Within r²SCAN, Ta2Co2Zn (P4/mbm) is found to have a wavelength at the reflectance minimum of 670 nm and a R_min at the reflectivity dip of 51 %. Within DD-RSH-CAM, ZrSnPtS6 (P3m1) (+1.5% shear strain between [11-20] and [1-100]) is found to have a calculated band gap of 1.30 eV. Be3CdHg3S7 (R3m) was studied in PET-OMAD-S (machine-learned potential), where its second-order elastic constant C44 equals 22.52 GPa, its Poisson's ratio (Voigt–Reuss–Hill average) equals 0.337, its polycrystalline longitudinal sound velocity equals 4.145 km/s, its polycrystalline transverse sound velocity equals 2.055 km/s and its Debye temperature from elastic constants equals 253.0 K. Within r²SCAN, LaTiSi (P4/nmm) is found to have a 5d-projected electron count per La site in the occupied bands of 2.2, a centroid of the occupied La 5d PDOS (EF = 0) of -1.64 eV, a 4f-projected electron count per La site in the occupied bands of 0.1, a centroid of the occupied La 4f PDOS (EF = 0) of -1.22 eV, a 3d-projected electron count per Ti site in the occupied bands of 2.8 and a centroid of the occupied Ti 3d PDOS (EF = 0) of -1.31 eV. PrNiSn3 (I4mm) was studied in r²SCAN (remark: 4f moments left out), where its magnetic moment equals 0.00 Bohr magnetons per atom. Within r²SCAN, BaPt4Ge (C2/m) is found to have a spectral width of the indefinite-permittivity range of 0.00 eV and an average imaginary part of the interband relative permittivity (800–2500 nm) of 41. Within r²SCAN, a Pd3Te2(100) slab (Cmcm) (top layer Pd3Te2, then Pd3Te2) is found to have an average surface stress (fxx + fyy)/2 (positive in tension) of -0.1 N/m. Si on Al's site in Sr6YAl(BO3)6 (R-3) (in the growth that favours it most) was studied in r²SCAN with HSE06 band edges, where its defect formation energy at the valence band maximum (q = +1) equals -3.01 eV, its defect formation energy at the valence band maximum (q = 0) equals 3.00 eV and its defect formation energy at the valence band maximum (q = -1) equals 7.74 eV. Within r²SCAN, the (113) surface of LiTa3Os4 (P4/mmm) is found to have a surface energy γ of 3.20 J/m2. Na3SmBr6 (R-3) was studied in r²SCAN+rVV10, where its per-axis rms displacement of Na atoms from equilibrium at 298 K equals 0.181 Å, its per-axis rms displacement of Sm atoms from equilibrium at 298 K equals 0.137 Å and its per-axis rms displacement of Br atoms from equilibrium at 298 K equals 0.171 Å. Within LDA, Sc2RuPt (Fm-3m) is found to have a calculated band gap of 0.00 eV. Ba2Pd7 (R-3m) was studied in r²SCAN, where its optical absorption per unit volume of a small spherical particle in water between 400 and 700 nm equals 17 μm²/μm³ and its optical absorption per unit volume of a small spherical particle in water between 700 and 1350 nm equals 5.5 μm²/μm³. Within r²SCAN, ordered Hg0.4Zn0.6S0.4Te0.6 (R3m) (+1% biaxial strain in the (10-10) plane, other dimensions held) is found to have a minimum optical phonon frequency ω_min at the Γ point (imaginary modes negative) of 19.69 1/cm. Mercury replacing indium in Cu3In (P6_3/mmc) (1 in 6) was studied in SG4, where its substitutional energy equals 0.38 eV. ZnNiFe4O8 (R3m) was studied in r²SCAN+U and HSE06, where its largest thickness-shear coupling k² equals 0.2 %, its largest effective e31 of a substrate-clamped film equals 0.21 C/m² and its largest piezoelectric energy harvesting (PEH) figure of merit equals 0.32 GPa. Within r²SCAN+rVV10, La4Y3ScSe8 (R-3m) is found to have a real part ε1 of the complex permittivity for 633 nm light of -2.6 and an imaginary part of the dielectric constant at a wavelength of 633 nm of 2.8. Within HSE06, Na4Mg(SCN)6 (P-31c) is found to have a clamped-ion dielectric permittivity ε(∞) of 2.69, a refractive index n of 1.64, an optical birefringence of 0.150, a reflectance R (hν < Eg) of 0.059 and an αe of 38.3 Å³ per formula unit. Within r²SCAN with HSE06 band edges, Na on GaAs(110) (remark: this method failed a lab check: a barrier's change between two contacts on one III–V crystal; this method failed a lab check: a barrier's change between two nitrides or other such compounds on Si or Ge) is found to have an Ec − EF at the interface of 0.59 eV and an EF − Ev at the interface of 0.63 eV. Rb10O3Br4 (I4/mmm) was studied in HSE06, where its calculated minimum direct band gap equals 1.68 eV and its calculated energy gap including spin-orbit interaction equals 1.68 eV. Within TASK, In3Al2GaSb6 (C2/m) is found to have a D(E) averaged from about 0.4 eV below to about 0.4 eV above EF of 0.458 states/eV per atom. Within r²SCAN, Ag5Au2Sn (Pbam) is found to have an avg. Bader vol. (Ag) of 16.9 Å3, an avg. Bader vol. (Au) of 20.6 Å3 and an avg. Bader vol. (Sn) of 18.7 Å3. ScNiIn5 (P4/mmm) was studied in r²SCAN, where its C11 equals 128 GPa, its C12 equals 38.0 GPa, its C13 equals 55.4 GPa, its C33 equals 117 GPa, its C44 equals 13.8 GPa and its C66 equals 35.9 GPa. the VTe2/ML PtSe2 contact was studied in r²SCAN+rVV10, where its rigid work of separation equals 0.298 J/m2, its interfacial separation d_int equals 3.41 Å, its WF of the contact equals 4.83 eV and its change in E_vac after adding the 2D layer equals 0.130 eV. Within r²SCAN, LaYInAl (P4mm) is found to have an optical absorption per unit volume of a small spherical particle in water between 400 and 700 nm of 15 μm²/μm³ and an optical absorption per unit volume of a small spherical particle in water between 700 and 1350 nm of 3.6 μm²/μm³.